DFT results

Q: What does DFT (r2SCAN) give for BS (space group #186)?
A: The DOS within ~0.2 eV of EF is 0.311 states/eV per atom.

Task: estimate the PET-OMat-S (machine-learned potential) result for TaPt2Al (space group P4/mmm) (remark: without LO-TO splitting).
Answer: highest phonon wavenumber at q = 0 (without LO–TO splitting) 298 1/cm

Task: estimate the r2SCAN+rVV10 result for Ca3Y4Se8 (space group #12).
Answer: volume 25.8 Å³ per atom

Q: What does DFT (r2SCAN) give for Ba2YbBiO6 (space group R-3)?
A: The E above hull is 0.0 meV/atom, the E_coh is 5.12 eV atom⁻¹, the crystal density is 8.03 g cm⁻³ and the SOC-corrected formation energy is -2.539 eV atom⁻¹.

Task: estimate the DFT (r2SCAN) result for CsNaMoCl6 (space group P312) (+2.4% biaxial strain in the (0001) plane, other dimensions held) (remark: without LO-TO splitting).
Answer: highest phonon wavenumber at q = 0 (without LO–TO splitting) 321 1/cm

Q: What does DFT (r2SCAN) give for Np (space group P4/nmm) (+2% biaxial strain in the (001) plane) (remark: without LO-TO splitting)?
A: The highest phonon wavenumber at q = 0 (without LO–TO splitting) is 134 1/cm.

Task: estimate the DFT (r2SCAN) result for LaAsS3 (space group Pna21).
Answer: frequency ω of the strongest infrared-active mode 276 1/cm, infrared intensity IIR of the strongest IR-active phonon 456 km/mol, summed IR intensity ΣI_IR 2798 km/mol and max. polar LO freq. 367 1/cm

Task: estimate the r2SCAN+rVV10 result for C13H15ClO (space group P-1).
Answer: abs(CQ) for Cl 68.6 MHz and highest-frequency Cl NQR line 34.4 MHz